Simulation summary

| Compound | Space group | Functional | Result |
|---|---|---|---|
| TaOI$_{2}$Br | C2/m | r2SCAN+rVV10 | electrons per atom (filled shells, Br 4p) 5.2; band centre from the valence band top (filled shells, Br 4p) -2.77 eV |
| ZrZn$_{11}$Ga | C2/m | r²SCAN | electrons per atom (filled shells, Ga 4p) 3.6; band centre from the Fermi level (filled shells, Ga 4p) -4.49 eV |
| Pb$_{2}$(PO$_{4}$)I | P2$_{1}$/c | r²SCAN | electrons per atom (filled shells, Pb 6s) 1.9; band centre from the valence band top (filled shells, Pb 6s) -5.82 eV; electrons per atom (filled shells, Pb 6p) 1.0; band centre from the valence band top (filled shells, Pb 6p) -3.43 eV; electrons per atom (filled shells, P 3p) 1.0; band centre from the valence band top (filled shells, P 3p) -5.57 eV |
| Ce$_{3}$Pt$_{5}$Si | Imma | r²SCAN | electrons per atom (filled shells, Si 3p) 2.8; band centre from the Fermi level (filled shells, Si 3p) -4.36 eV |
| CuAsSe | P-3m1 | r²SCAN | electrons per atom (filled shells, Cu 3d) 9.7; band centre from the Fermi level (filled shells, Cu 3d) -2.87 eV; electrons per atom (filled shells, As 4s) 1.8; band centre from the Fermi level (filled shells, As 4s) -11.64 eV; electrons per atom (filled shells, As 4p) 3.3; band centre from the Fermi level (filled shells, As 4p) -4.26 eV |
| BaMg$_{4}$Ag | Pmma | r²SCAN | electrons per atom (filled shells, Ba 5p) 6.0; band centre from the Fermi level (filled shells, Ba 5p) -14.04 eV; electrons per atom (filled shells, Ag 4d) 9.9; band centre from the Fermi level (filled shells, Ag 4d) -5.41 eV |
| cerium niobium tungsten nitride (Ce2NbWN6) | #14 | r²SCAN | electrons per atom (filled shells, W 5d) 3.4; band centre from the Fermi level (filled shells, W 5d) -5.04 eV; electrons per atom (filled shells, N 2p) 4.0; band centre from the Fermi level (filled shells, N 2p) -3.71 eV |
| LaMg$_{11}$In | C2/m | r²SCAN | electrons per atom (filled shells, In 5p) 3.7; band centre from the Fermi level (filled shells, In 5p) -2.60 eV |
| WFe$_{5}$ | P4/mmm | r²SCAN | electrons per atom (filled shells, W 5d) 5.1; band centre from the Fermi level (filled shells, W 5d) -2.97 eV; electrons per atom (filled shells, Fe 3d) 6.8; band centre from the Fermi level (filled shells, Fe 3d) -2.37 eV |
| Ba8Au2Ge | Cm | r²SCAN | electrons per atom (filled shells, Ba 5p) 6.0; band centre from the Fermi level (filled shells, Ba 5p) -14.53 eV; electrons per atom (filled shells, Au 5d) 9.8; band centre from the Fermi level (filled shells, Au 5d) -4.56 eV; electrons per atom (filled shells, Ge 4s) 1.8; band centre from the Fermi level (filled shells, Ge 4s) -7.37 eV |
| YbCu$_{3}$Fe$_{4}$O$_{12}$ | Im-3 | r2SCAN+U | electrons per atom (filled shells, Yb 5d) 1.0; band centre from the Fermi level (filled shells, Yb 5d) -3.55 eV; electrons per atom (filled shells, Yb 4f) 13.1; band centre from the Fermi level (filled shells, Yb 4f) -1.88 eV; electrons per atom (filled shells, Cu 3d) 9.1; band centre from the Fermi level (filled shells, Cu 3d) -3.99 eV |
| Zr(PO4)F | C2/c | r²SCAN | electrons per atom (filled shells, Zr 4d) 1.6; band centre from the valence band top (filled shells, Zr 4d) -3.97 eV; electrons per atom (filled shells, P 3p) 1.0; band centre from the valence band top (filled shells, P 3p) -4.81 eV; electrons per atom (filled shells, O 2p) 5.0; band centre from the valence band top (filled shells, O 2p) -2.45 eV |
| SrCaInN | Cmcm | r²SCAN | electrons per atom (filled shells, In 5s) 1.3; band centre from the Fermi level (filled shells, In 5s) -5.10 eV; electrons per atom (filled shells, In 5p) 2.3; band centre from the Fermi level (filled shells, In 5p) -1.58 eV; electrons per atom (filled shells, N 2p) 4.8; band centre from the Fermi level (filled shells, N 2p) -1.14 eV |
| Ba$_{4}$Sr$_{2}$La$_{2}$Co$_{4}$O$_{15}$ | Cc | r2SCAN+U | electrons per atom (filled shells, Ba 5p) 5.9; band centre from the valence band top (filled shells, Ba 5p) -11.29 eV; electrons per atom (filled shells, La 5d) 1.2; band centre from the valence band top (filled shells, La 5d) -2.67 eV; electrons per atom (filled shells, La 4f) 0.2; band centre from the valence band top (filled shells, La 4f) -1.71 eV |
| CaLa$_{2}$Sc | P4/mmm | r²SCAN | electrons per atom (filled shells, La 5d) 2.6; band centre from the Fermi level (filled shells, La 5d) -0.97 eV; electrons per atom (filled shells, La 4f) 0.1; band centre from the Fermi level (filled shells, La 4f) -0.59 eV; electrons per atom (filled shells, Sc 3d) 1.6; band centre from the Fermi level (filled shells, Sc 3d) -0.84 eV |
| Ti$_{6}$Ni$_{2}$N | C2/m | r²SCAN | electrons per atom (filled shells, Ti 3d) 2.9; band centre from the Fermi level (filled shells, Ti 3d) -1.66 eV; electrons per atom (filled shells, Ni 3d) 8.8; band centre from the Fermi level (filled shells, Ni 3d) -2.69 eV; electrons per atom (filled shells, N 2p) 4.2; band centre from the Fermi level (filled shells, N 2p) -5.33 eV |
| RbCaPuBr$_{6}$ | P-31c | r2SCAN+U | electrons per atom (filled shells, Rb 4p) 6.0; band centre from the valence band top (filled shells, Rb 4p) -9.93 eV; electrons per atom (filled shells, Pu 6d) 1.8; electrons per atom (filled shells, Pu 5f) 5.2; band centre from the valence band top (filled shells, Pu 5f) -0.57 eV; electrons per atom (filled shells, Br 4p) 5.5 |
| Ra$_{3}$Sc$_{2}$O$_{5}$F$_{2}$ | I4/mmm | r²SCAN | electrons per atom (filled shells, Sc 3d) 1.3; band centre from the valence band top (filled shells, Sc 3d) -2.02 eV; electrons per atom (filled shells, O 2p) 5.2; band centre from the valence band top (filled shells, O 2p) -1.44 eV; electrons per atom (filled shells, F 2p) 5.8; band centre from the valence band top (filled shells, F 2p) -4.14 eV |
| Cs$_{2}$CeUSe$_{6}$ | Fm-3m | r2SCAN+rVV10 | electrons per atom (filled shells, Cs 5p) 6.0; band centre from the valence band top (filled shells, Cs 5p) -7.89 eV; electrons per atom (filled shells, Ce 5d) 2.2; electrons per atom (filled shells, Ce 4f) 1.1; band centre from the valence band top (filled shells, Ce 4f) -1.22 eV; electrons per atom (filled shells, U 6d) 2.9 |
| SrMgPdSi2 | I-4m2 | r²SCAN | electrons per atom (filled shells, Pd 4d) 9.4; band centre from the Fermi level (filled shells, Pd 4d) -3.11 eV; electrons per atom (filled shells, Si 3p) 3.6; band centre from the Fermi level (filled shells, Si 3p) -2.47 eV |
| MoIr | P4/mmm | r²SCAN | electrons per atom (filled shells, Mo 4d) 5.2; band centre from the Fermi level (filled shells, Mo 4d) -3.06 eV; electrons per atom (filled shells, Ir 5d) 7.8; band centre from the Fermi level (filled shells, Ir 5d) -3.58 eV |
| NiAlSi | R-3m | r²SCAN | electrons per atom (filled shells, Ni 3d) 8.9; band centre from the Fermi level (filled shells, Ni 3d) -2.88 eV; electrons per atom (filled shells, Al 3p) 2.2; band centre from the Fermi level (filled shells, Al 3p) -4.18 eV; electrons per atom (filled shells, Si 3p) 2.8; band centre from the Fermi level (filled shells, Si 3p) -4.20 eV |
| Zn$_{6}$P$_{5}$ | R-3c | r²SCAN | electrons per atom (filled shells, Zn 3d) 10; band centre from the Fermi level (filled shells, Zn 3d) -6.89 eV; electrons per atom (filled shells, P 3p) 4.4; band centre from the Fermi level (filled shells, P 3p) -2.77 eV |
| AgSbF$_{4}$ | I4$_{1}$md | r²SCAN | electrons per atom (filled shells, F 2p) 5.6; band centre from the valence band top (filled shells, F 2p) -4.80 eV |
| Pd$_{7}$P$_{3}$ | R-3 | r²SCAN | electrons per atom (filled shells, Pd 4d) 9.1; band centre from the Fermi level (filled shells, Pd 4d) -3.51 eV; electrons per atom (filled shells, P 3p) 3.5; band centre from the Fermi level (filled shells, P 3p) -5.32 eV |
| Na$_{2}$CaZnAs$_{2}$ | Pmc2$_{1}$ | r²SCAN | electrons per atom (filled shells, Zn 3d) 10; band centre from the valence band top (filled shells, Zn 3d) -7.06 eV; electrons per atom (filled shells, As 4s) 1.8; band centre from the valence band top (filled shells, As 4s) -10.23 eV; electrons per atom (filled shells, As 4p) 4.8; band centre from the valence band top (filled shells, As 4p) -1.85 eV |
| Rh$_{4}$Zn$_{2}$GaSn | P4/mmm | r²SCAN | electrons per atom (filled shells, Ga 4p) 2.3; band centre from the Fermi level (filled shells, Ga 4p) -4.18 eV; electrons per atom (filled shells, Sn 5s) 1.3; band centre from the Fermi level (filled shells, Sn 5s) -8.99 eV; electrons per atom (filled shells, Sn 5p) 2.8; band centre from the Fermi level (filled shells, Sn 5p) -4.70 eV |
| K5CuAs2 | P63/mmc | r2SCAN+rVV10 | electrons per atom (filled shells, K 3p) 6.0; band centre from the valence band top (filled shells, K 3p) -14.98 eV; electrons per atom (filled shells, Cu 3d) 9.8; band centre from the valence band top (filled shells, Cu 3d) -2.07 eV; electrons per atom (filled shells, As 4s) 1.8; band centre from the valence band top (filled shells, As 4s) -9.35 eV |
| NdAgSn | P6$_{3}$mc | r²SCAN | electrons per atom (filled shells, Sn 5p) 3.2; band centre from the Fermi level (filled shells, Sn 5p) -2.28 eV |
| CsAgPb$_{2}$Cl$_{7}$ | I-4m2 | r2SCAN+rVV10 | electrons per atom (filled shells, Cs 5p) 6.0; band centre from the Fermi level (filled shells, Cs 5p) -7.03 eV; electrons per atom (filled shells, Ag 4d) 9.8; band centre from the Fermi level (filled shells, Ag 4d) -2.32 eV; electrons per atom (filled shells, Pb 6s) 1.8; band centre from the Fermi level (filled shells, Pb 6s) -6.40 eV |
| C9H5F3Hg | P212121 | r2SCAN+rVV10 | electrons per atom (filled shells, Hg 5d) 9.8; band centre from the valence band top (filled shells, Hg 5d) -5.50 eV; electrons per atom (filled shells, C 2p) 2.7; band centre from the valence band top (filled shells, C 2p) -3.66 eV; electrons per atom (filled shells, H 1s) 0.7; band centre from the valence band top (filled shells, H 1s) -4.95 eV |
| Cd3Mn5Cl16 | Cm | r2SCAN+U | electrons per atom (filled shells, Cd 4d) 10; band centre from the valence band top (filled shells, Cd 4d) -7.16 eV; electrons per atom (filled shells, Mn 3d) 5.2; band centre from the valence band top (filled shells, Mn 3d) -2.70 eV; electrons per atom (filled shells, Cl 3p) 5.6; band centre from the valence band top (filled shells, Cl 3p) -2.22 eV |